According to PBEsol, SnCd3S4 in P4/mmm has a lowest zone-centre optic mode frequency (negative when imaginary) of 42.80 cm⁻¹, a mean coefficient of linear thermal expansion at T = 300 K of 18.73 ppm/K, a linear thermal expansivity normal to the c-axis at 300 K of 20.63 ppm/K, a linear expansion coefficient α∥c at 300 K of 14.94 ppm/K, a heat-capacity-weighted average of the mode Grüneisen parameters at 300 K of 2.224 and a constant-pressure heat capacity (Cp) at 300 K of 198.96 J/(mol K).
According to PET-OMAD-S (machine-learned potential), MgZnO2 in R-3m has a lowest zone-centre optic mode frequency (negative when imaginary) of 174.2 cm⁻¹, a mean coefficient of linear thermal expansion at T = 300 K of 13.95 ppm/K, a linear thermal expansivity normal to the c-axis at 300 K of 14.70 ppm/K, a linear expansion coefficient α∥c at 300 K of 12.44 ppm/K, a heat-capacity-weighted average of the mode Grüneisen parameters at 300 K of 2.083 and a constant-pressure heat capacity (Cp) at 300 K of 82.44 J/(mol K).